Calculated properties

[DFT-r2SCAN] Sr4PdAg (space group C2/c): E_hull = 36 meV atom⁻¹, cohesive energy = 2.66 eV per atom, Fermi-level density of states = 0.58 per eV per atom, band value of the electronic specific heat coefficient = 8.22 mJ/(mol K²), calculated density = 4.22 g/cm³
[DFT-r2SCAN] orthorhombic CuAg₂Ga₈ (space group Immm): E_hull = 99 meV atom⁻¹, cohesive energy = 2.87 eV per atom, Fermi-level density of states = 0.30 per eV per atom, band value of the electronic specific heat coefficient = 7.7 mJ/(mol K²), calculated density = 7.10 g/cm³
[DFT-r2SCAN] orthorhombic CuPb₂P₃ (space group Imm2): softest optical mode frequency at q = 0 (negative if unstable) = 50.71 1/cm, average linear CTE at 300 K = 7.425 ppm/K, Grüneisen parameter at 300 K = 0.883, molar heat capacity at constant pressure and 300 K = 139.62 J/(mol K), 298.15 K entropy = 212.70 J/(mol K)
[DFT-r2SCAN] triclinic Ni₃Ir₂Zn (space group P1̄): E_hull = 58 meV atom⁻¹, cohesive energy = 4.99 eV per atom, Fermi-level density of states = 0.96 per eV per atom, band value of the electronic specific heat coefficient = 13.50 mJ/(mol K²), calculated density = 14.06 g/cm³, spin-orbit-corrected formation energy per atom = -0.048 eV per atom
[r²SCAN+rVV10, harmonic, at constant volume] orthorhombic As₂SeS₂ (space group Pmn2₁): CV(298 K) from r2SCAN harmonic phonons = 114.0 J/(mol K)
[PBEsol+DMFT] tetragonal RuPdAs (space group P4/nmm): linear specific heat coefficient γ = 11.898 mJ/(mol K²)
[r²SCAN+U] MnP2O6 (space group C2/c): S_vib(50 K) = 9.9 J/(mol K), S_vib(100 K) = 36.0 J/(mol K), S_vib(200 K) = 92.7 J/(mol K), S_vib(298 K) = 143.1 J/(mol K), S_vib(600 K) = 261.0 J/(mol K), S_vib(1000 K) = 364.5 J/(mol K)
[PBEsol+DMFT] orthorhombic Nb₂Pt₃ (space group Immm): linear specific heat coefficient γ = 7.165 mJ/(mol K²)